First-principles data

LaBiO2Te (I4mm) was studied in r2SCAN+rVV10, where its net magnetization equals 0.00 Bohr magnetons per atom.

Within r²SCAN, CrAsO4 (I4_1md, no. 109) is found to have a net magnetization of 0.00 Bohr magnetons per atom.

Within r²SCAN, Be2NbN3 (P-3m1, no. 164) is found to have a net magnetization of 0.00 Bohr magnetons per atom.

Within r2SCAN+rVV10, Ba3Ge4Se (P-43m) is found to have a net magnetization of 0.00 Bohr magnetons per atom.